Simulation summary

CsNpSeS [P-3m1] | r²SCAN+rVV10 | mean Bader charge (Cs): 0.77 e | mean Bader charge (Np): 1.84 e | mean Bader charge (Se): -1.28 e | mean Bader charge (S): -1.34 e
Co2MnSiO6 [P-1] | r²SCAN+U | largest atomic moment: 3.40 μB | magnetisation: 0.44 T | lead of parallel spins over the best other order: -21 meV per magnetic atom
MoO6W [Amm2, no. 38] | r²SCAN | static dielectric constant: 66
BaCa2Ge2 [P21/m, no. 11] | r²SCAN | interband ε2 (3 eV): 16 | interband ε2 (5 eV): 4.1
Ag2InAlO4 [P-3m1], electrons | HSE06 with spin–orbit coupling | Seebeck coefficient at 300 K (doping 1e+18 per cm³): -377 μV/K | Seebeck coefficient at 300 K (doping 1e+19 per cm³): -190 μV/K | Seebeck coefficient at 300 K (doping 1e+20 per cm³): -57 μV/K
Cd3Se3TeZn [Pm, no. 6] | Stillinger-Weber (force field) | volume: 28 Å³ per atom
HfInZr [P63/mmc, no. 194] | GGA-PBEsol | elastic constant C33: 205.9 GPa | elastic constant C44: 49.71 GPa | highest zone-centre vibration of the computed cell: 172.1 cm⁻¹ | energy of mixing from Zr2In and Hf2In in the P63/mmc structure: 2.983 meV/atom | Poisson's ratio (Hill average): 0.299 | longitudinal speed of sound in a polycrystal: 4.264 km/s
Au3Ba3Zn [C2/m, no. 12] | r²SCAN | resistivity times mean free path along worst axis: 38.3 ×10⁻¹⁶ Ω m²
Au4SbSr [F-43m, no. 216] | HSE | volume: 22 Å³ per atom
GaInO6Zn3 [R3m, no. 160] | HSE | electronic permittivity: 3.76 | refractive index: 1.94 | birefringence: 0.005 | reflectance below the gap: 0.102 | electronic polarisability: 14.8 Å³ per formula unit
AlN [Pmn21, no. 31], (160)-oriented surface | r²SCAN | surface energy: 2.4 J/m²
GeIrRuZn [F-43m, no. 216], iridium-193 Mössbauer spectra | r²SCAN | isomer shift against Ir metal (Ir): -1.10 mm/s | quadrupole splitting (Ir): 0.00 mm/s
DyLiO2 [P21/c, no. 14] | r²SCAN | hole mass (at 5° from [101]): 1.1 m_e | hole mass (along b): 1.2 m_e | hole mass (at 4° from [10−1]): 18 m_e
B3O6Y [Pca21, no. 29] | r²SCAN | field gradient Vzz (Y): -11.6 ×10²¹ V/m² | field gradient's asymmetry (Y): 0.28
CoFe14Ge [Cmmm, no. 65] | r²SCAN | bulk modulus: 174 GPa
Cd(0001)–single-layer PbI2 interface | r²SCAN+rVV10 with HSE06 band edges (remark: this method failed a lab check: a barrier's change between two contacts, against spectra) | hole barrier: 2.93 eV
Br8CaLi2Np [P-1, no. 2] | r²SCAN+rVV10 | site moments (Np): 2.96 μB
CoP3 skutterudite | r²SCAN | elastic constant C44: 126 GPa | elastic constant C66: 126 GPa
Al31O48Si [R3, no. 146] | r²SCAN | density: 3.96 g/cm³ | energy above competing phases: 61 meV/atom | cohesive energy: 6.38 eV/atom | states at Fermi level: 0.03 per eV per atom
Zr2NbB4 [Immm] | PET-MAD-S 1.6 (machine-learned potential) | bulk modulus: 183 GPa
Mg4In5Sn2 [P2/m] | r²SCAN | elastic constant (C46): 1.4 GPa
P42/nmc HfO2(001) on I-42d MgSiAs2(001) | r²SCAN+rVV10 with HSE06 band edges | valence offset (film less substrate): -3.51 eV | conduction offset (film less substrate): 1.03 eV
orthorhombic B2Ru | GGA-PBEsol | density of states within about 0.2 eV of the Fermi level: 0.216 states/eV per atom | Drude plasma energy (mean over directions): 3.615 eV | resistivity times mean free path, ρλ (mean over directions): 18.95 10⁻¹⁶ Ω m²
CoAsO4 [I41md], electrons | r²SCAN+U with spin–orbit coupling | highest power factor over relaxation time (with a coefficient of at least 100 microvolt per K, 300 K): 19 ×10¹⁰ W/(m K² s)